DFT results

## Mn2Pd5Au5 (C2/m)
DFT-r2SCAN results
formation energy from the elements: -0.30 eV per atom

## SnSi6C (Cm)
r2SCAN+SOC results
formation energy from the elements: 0.22 eV per atom

## rammelsbergite (NiAs2)
DFT-PBEsol results
formation energy from the elements: -0.30 eV per atom

## KPb2Cl5 (P21/c)
PBE0 results
remark: it relaxed far from the starting structure
formation energy from the elements: -1.48 eV per atom

## AgOsCl5 (C2/c)
r2SCAN+rVV10 results
formation energy from the elements: -0.61 eV per atom

## Na2HfSO6 (R-3)
DFT-r2SCAN results
formation energy from the elements: -2.04 eV per atom

## MoCr2Si (P42/mmc)
DFT-r2SCAN results
formation energy from the elements: -0.15 eV per atom

## Pd3Pt2In4 (C2/m)
DFT-r2SCAN results
formation energy from the elements: -0.52 eV per atom

## ScMn2GaGe (I4mm)
DFT-r2SCAN results
formation energy from the elements: -0.42 eV per atom

## WMo4Ge3 (I4/mcm)
DFT-PBEsol results
formation energy from the elements: -0.12 eV per atom

## HgCP2 (P21/c)
rVV10 results
formation energy from the elements: 0.56 eV per atom

## RbCdAlBr6 (P312)
PET-OMAD-S (machine-learned potential) results
formation energy from the elements: -1.29 eV per atom

## C15H11N3O3 (P-1)
r2SCAN+rVV10 results
formation energy from the elements: -0.04 eV per atom

## Ba4RhCuZn2 (P-6m2)
r2SCAN+rVV10 results
formation energy from the elements: -0.21 eV per atom

## Mo2Fe3Al (P4/mmm)
PET-OMat-S (machine-learned potential) results
formation energy from the elements: -0.06 eV per atom

## ordered W2.5Mo0.5Ni (P-4m2)
DFT-PBEsol results
formation energy from the elements: 0.10 eV per atom

## Ag2P2S7 (C2/m)
WC results
remark: doubtful: it includes the strain energy of another functional's geometry
formation energy from the elements: 0.09 eV per atom

## Tl3Ce2PuS6 (C2/m)
r2SCAN+rVV10 results
formation energy from the elements: -1.62 eV per atom

## La3Au3BiSbPH3 (R3)
DFT-r2SCAN results
formation energy from the elements: -0.83 eV per atom

## Li2LaRhO4 (P2/m)
WC results
remark: doubtful: it includes the strain energy of another functional's geometry
formation energy from the elements: -1.91 eV per atom

## orthorhombic CrAs
rev-vdW-DF2 results
formation energy from the elements: -0.19 eV per atom

## ZrTiRh (P4/nmm)
r2SCAN-L results
formation energy from the elements: -0.55 eV per atom

## BaAg2SiSe4 (I-42m)
DFT-HSE06 results
formation energy from the elements: -0.93 eV per atom

## BaInAl (C2/m)
DFT-r2SCAN results
formation energy from the elements: -0.47 eV per atom